Task: estimate the DFT (r2SCAN) result for Ti3Ni4 in R-3, No. 148.
Answer: Ti 3d PDOS at E_F (states/eV/Ti atom) 0.76 and Ni 3d PDOS at E_F (states/eV/Ni atom) 0.36

Q: What does DFT-PBEsol give for GaAl3As3Bi in R3m, No. 160?
A: The Hill-averaged shear modulus G_H is 34.09 GPa, the isotropic Young's modulus in the Voigt–Reuss–Hill (VRH) scheme is 86.46 GPa, the elastic tensor component C11 is 113.8 GPa, the elastic tensor component C12 is 39.46 GPa and the elastic tensor component C13 is 33.38 GPa.

Q: What does DFT (r2SCAN) give for V2Pd3Pt in Pmm2?
A: The DOS(E_F) is 0.59 per eV per atom.

Q: What does r²SCAN with hybrid band edges give for an a-Mg0.6Al0.4O1.2/GaN stack (remark: a learned potential made the glass)?
A: The valence band offset (barrier for holes from the semiconductor into the insulator) is 1.86 eV.

Task: estimate the rVV10 result for PtSeTe in P-3m1, No. 164 ([1-100] axis strained uniaxially by -2.25%).
Answer: volume 24 A^3/atom

Q: What does DFT-PBEsol give for In4PAs3 in Amm2?
A: The formation energy from the elements is -0.2 eV/atom.

Task: estimate the r²SCAN+rVV10 result for Ba3Ag3InTe6 in Cmc2_1, No. 36.
Answer: single-crystal elastic constant C11 74.3 GPa, single-crystal elastic constant C12 26.9 GPa, single-crystal elastic constant C13 23.7 GPa, single-crystal elastic constant C22 60.2 GPa, single-crystal elastic constant C23 23.4 GPa and single-crystal elastic constant C33 41.5 GPa

Q: What does DFT (r2SCAN) give for La2Ti4O11 in P21?
A: The volume is 12 A^3/atom.

Task: estimate the DFT (r2SCAN) result for SrRh in Pnma.
Answer: Sr 4d PDOS at E_F (states/eV/Sr atom) 0.17 and Rh 4d PDOS at E_F (states/eV/Rh atom) 0.59

Task: estimate the HSE06 + SOC result for InP/In0.875Al0.125As0.375P0.625 (substrate: InP(001)).
Answer: E_c(second layer) - E_c(first layer) -0.012 eV, E_v(first layer) - E_v(second layer) -0.151 eV, theoretical bandgap of the first layer 1.384 eV and theoretical bandgap of the second layer 1.221 eV

Q: What does DD-RSH-CAM give for interstitial Cu in bixbyite In2O3 in Ia-3?
A: The triple donor level (+3/+2) above E_v is 0.36 eV, the triple donor level (+3/+2) below E_c is 3.33 eV, the double donor level (+2/+1) above E_v is 3.11 eV, the double donor level (+2/+1) below E_c is 0.59 eV, the donor level (+1/0) above E_v is 3.67 eV and the donor level (+1/0) below E_c is 0.03 eV.

Task: estimate the DFT (r2SCAN) result for Pd2HfGe in Cmcm, No. 63.
Answer: reflectance at a wavelength of 450 nm 49 %, reflectance at a wavelength of 550 nm 49 %, reflectance at a wavelength of 633 nm 51 % and reflectance at a wavelength of 650 nm 52 %

Task: estimate the DFT (r2SCAN) result for CuHg2BS4 in I-4.
Answer: m*_DOS (electrons) 0.12 mₑ, electron effective density of states (Nc) at 300 K 1e+18 cm^-3, energy separation between the two lowest conduction bands 1.47 eV, valence-band hole effective mass 0.91 mₑ, valence band DOS mass 1.5 mₑ and VB effective density of states at 300 K 4.4e+19 cm^-3

Task: estimate the HSE06 + SOC result for holes in YInO3 (yttrium indium oxide) in R-3c, No. 167.
Answer: Seebeck coefficient α for a doping density of 1e+18/cm³ at 300 K 713 μV/K, Seebeck coefficient α for a doping density of 1e+19/cm³ at 300 K 515 μV/K, Seebeck coefficient α for a doping density of 1e+20/cm³ at 300 K 319 μV/K and Seebeck coefficient α for a doping density of 1e+21/cm³ at 300 K 136 μV/K

Q: What does DFT (r2SCAN) give for Zr4MoC5 in R-3m, No. 166?
A: The CIE L* is 70, the CIE a* is 2, the CIELAB yellow-blue coordinate b* is 1 and the chroma in the CIE L*a*b* colour space is 2.

Q: What does DFT (r2SCAN) give for Ti2FeNiSb2 in R3m, No. 160?
A: The bulk elastic modulus is 147 GPa.